Simulation summary

1. tetragonal NiCo2Mo (space group #123): vdW-DF-C09 E_f -0.05 eV atom⁻¹
2. tetragonal ScNiTeO6 (space group #102): r2SCAN+U minimum tellurium–oxygen bond distance d_min 1.89 Å, minimum nickel–oxygen bond distance d_min 1.93 Å, minimum scandium–oxygen bond distance d_min 2.04 Å
3. monoclinic TiCrAgS4 (space group #8): r2SCAN and PBEsol+U C44 40.8 GPa, C55 28.9 GPa, C66 8.4 GPa, C15 2.5 GPa, C25 1.1 GPa, C35 -18.1 GPa
4. Td-MoTe2: r2SCAN+rVV10 shear modulus μ 16 GPa, Young's modulus 42 GPa
5. tetragonal Pd2RuNb (space group #123): DFT-r2SCAN imaginary part of the dielectric constant due to interband transitions at 0.5 eV 33, imaginary part of the dielectric constant due to interband transitions at 0.75 eV 42, imaginary part of the dielectric constant due to interband transitions at 1 eV 42, imaginary part of the dielectric constant due to interband transitions at 1.25 eV 51, imaginary part of the dielectric constant due to interband transitions at 1.5 eV 65, imaginary part of the dielectric constant due to interband transitions at 2 eV 44
6. orthorhombic Pt3Fe2 (space group #43), neutral Fe-on-Pt antisite (site 1 of 2), 30-atom supercell, Pt-rich conditions: DFT-r2SCAN ΔEf 0.95 eV
7. monoclinic CuSe2Br (space group #14), T/K = 300: r2SCAN+rVV10 median phonon group velocity (heat-carrying modes, κ_max direction) 1.3 km/s, median lifetime of phonons carrying heat along the best-conducting direction 13 ps
8. cubic TaO (space group #221): DFT-r2SCAN average phonon frequency 307 cm-1, Debye temp. (from avg. phonon frequency) 590 K, widest gap in the phonon density of states 116 cm-1, E_ZPE 57.2 meV atom⁻¹, constant-volume specific heat (Cv, 298 K) 0.204 J/g·K
9. Sr2FeO3S (space group P4/nmm): DFT-r2SCAN average Bader charge of Sr 1.57 e, average Bader charge of Fe 1.77 e, average Bader charge of O -1.26 e, average Bader charge of S -1.14 e
10. tetragonal Al2CuAgS4 (space group #121), substitutional Mg on the Al site, under the most favorable growth conditions for the defect: r2SCAN with HSE06 band edges defect formation energy of the 0 charge state for EF at the valence band edge 0.77 eV, defect formation energy of the -1 charge state for EF at the valence band edge 1.01 eV
11. tetragonal In3Cs2 (space group #139): DFT-r2SCAN average Bader volume per Cs atom 42.5 Å^3, average Bader volume per In atom 39.6 Å^3
12. antimonselite (Sb2Se3): HSE06 + SOC S (undoped, τ ∝ 1/DOS, 900 K) -602 μV/K
13. monoclinic CaO2 (space group #15): DFT-r2SCAN crystal density 3.15 g cm⁻³, energy relative to competing phases -2 meV atom⁻¹, cohesive energy 4.75 eV atom⁻¹; vs measured: CaO2 (I4/mmm): density 3.23 g/cm³
14. orthorhombic Ti2O (space group #58), keeping the Zr2O lattice: DFT-HSE06 calculated electronic band gap 0.00 eV
15. orthorhombic AgNb5 (space group #65): DFT-PBEsol calculated electronic band gap 0.00 eV
16. orthorhombic Mo2EuTlO8 (space group #60): DFT-r2SCAN total magnetic moment per atom 0.50 μB per atom
17. triclinic W2La2O9, (100) face, terminated by a half layer of O, with a half layer of O and O beneath, from the bulk band edges: DFT-HSE06 surface electron affinity (EA) 3.68 eV
18. cubic Pt3Co (space group #221), j: 0.44, double counting: fixed, bands: pbesol, kelvin: 600: PBEsol+DMFT at 600 K with J = 0.44 eV and a fixed double counting relative DMFT spectral weight of the magnetic ions at the poorer gap edge (taken as 0 for no gap or a gap set by a wide band) 0.00 %
19. hexagonal LaB3F12 (space group #176): DFT-r2SCAN (remark: without LO-TO splitting) ω_max(Γ) 1328 cm-1
20. monoclinic Sc6Sb2AsSe3 (space group #12): DFT-r2SCAN density of electronic states at εF 0.42 per eV per atom
21. rhombohedral SnZrTiSe6 (space group #146): rVV10 lowest zone-center optical phonon frequency (negative if imaginary) 38.43 cm-1
22. orthorhombic Rh6HfSc5 (space group #65): DFT-r2SCAN spectral width of the indefinite-permittivity range 0.00 eV, interband ε2 averaged over 800–2500 nm 29
23. cubic InAuPdMg (space group #216): DFT-r2SCAN C11 129 GPa, C12 106 GPa, C44 58.4 GPa
24. cubic GaRhFeV (space group #216): DFT-r2SCAN E_f -0.39 eV atom⁻¹
25. monoclinic Zn5Mg7 (space group #12): DFT-r2SCAN σ_abs/V for a small spherical nanoparticle in water at λ = 400–700 nm 5.1 μm²/μm³, σ_abs/V for a small spherical nanoparticle in water at λ = 700–1350 nm 2.0 μm²/μm³
26. orthorhombic Si2CN4 (space group #41), self-trapped hole polaron: DFT-r2SCAN stabilisation energy of the self-trapped state 0.30 eV, height of the level above the top of the valence band 0.79 eV, lattice deformation energy 0.49 eV
27. trigonal TaSnTiSe6 (space group #156): r2SCAN+rVV10 (remark: without LO-TO splitting) ω_max(Γ) 299 cm-1
28. hexagonal Zr6BSi2 (space group #189): MACE-MPA-0 (machine-learned potential) bulk modulus B 125 GPa
29. monoclinic SnTiS2Se2 (space group #6): optB88-vdW (remark: doubtful: it includes the strain energy of another functional's geometry) E_f -0.82 eV atom⁻¹
30. tetragonal InPtRhHf (space group #119): MACE-MPA-0 (machine-learned potential) E_f -0.80 eV atom⁻¹
31. orthorhombic PdAgO2 (space group #47): DFT (LDA) E_f -0.61 eV atom⁻¹
32. 14.7Na2O–16.2K2O–18.4BaO–50.7P2O5 glass (mol%): r2SCAN+rVV10 (remark: a learned potential made the glass) volumetric mass density 2.91 g cm⁻³